Simulation summary

DFT (r2SCAN) gives tetragonal Ti2Nb3Co4CuGe4Si (#119) a total magnetic moment of 0.00 μB/formula unit.
DFT (r2SCAN) gives tetragonal Th2Pt2Cd (#127) a total magnetic moment of 0.00 μB/formula unit.